Simulation summary

At the DFT (r2SCAN) level, a Si₀.₆Sr₀.₄O₁.₆/4H-SiC gate stack (remark: a learned potential made the glass) shows an insulator mass density ρ of 3.243 g/cm3 and an optical permittivity of the dielectric of 2.508. According to DFT (r2SCAN), amorphous Hf0.7Ti0.3O2 on Ge (remark: a learned potential made the glass; this method failed its lab check) has an insulator mass density ρ of 7.440 g/cm3 and an optical permittivity of the dielectric of 4.368.